Simulation summary

Formula  Symmetry  Theory  Result
orthorhombic Sc2ZrF11  Ibam  r2SCAN  cell volume V 753.8 Å³; number of atoms in the cell 56; volume per atom 13.46 Å³
hexagonal Mg3Ir2RhSn3  P-62m  HSE06  cell volume V (Z = 1) 159.0 Å³; volume per atom 17.66 Å³
monoclinic Al2B2AsBi3  C2  SevenNet-0 (machine-learned potential)  cell volume V 383.3 Å³; number of atoms in the cell 16
Ca4BiTeSBr  I-4m2  PBEsol  cell volume V (Z = 2) 459.2 Å³
LuVPO  Pmma  r2SCAN  cell volume V 135.6 Å³; number of formula units Z 2
Lu4SbAs3  R-3m  r²SCAN+rVV10  cell volume V (hexagonal axes) 573.6 Å³; number of atoms in the cell 24
rhombohedral WNi  R-3m  SevenNet-l3i5 (machine-learned potential)  cell volume V (hexagonal axes) 83.10 Å³; number of atoms in the cell 6
tetragonal Ag2TiSiO5  P4/nmm  r2SCAN  cell volume V (18 atoms) 228.8 Å³; volume per atom 12.71 Å³
indium phosphide  -  r²SCANh  cell volume V 204.7 Å³; number of atoms in the cell 8
NbW2Mo3  C2/m  LDA  cell volume V (12 atoms) 185.6 Å³
orthorhombic aluminium vanadate  C222_1  r2SCAN  cell volume V 498.5 Å³; number of formula units Z 4
trigonal ordered K1.5Li1.5P  P3m1  r2SCAN  cell volume V (8 atoms) 208.3 Å³
monoclinic Ti4CN3  C2/m  GFN1-xTB (tight binding)  cell volume V (Z = 2) 149.9 Å³
gamma-germanium nitride  -  PET-OMAD-S (machine-learned potential)  cell volume V (Z = 8) 556.7 Å³
monoclinic YZnSiN3  Cc  r2SCAN  cell volume V 296.5 Å³; number of atoms in the cell 24
LuZrN2  R-3m  rev-vdW-DF2  cell volume V (hexagonal axes, Z = 3) 149.6 Å³